formula, symmetry, method, remark, formation energy referenced to the I4mm phases of LaYO2Te and LaYO2Se [meV atom⁻¹]
La2Y2O4TeSe, Amm2, HSE, doubtful: it includes the strain energy of another functional's geometry, 6.478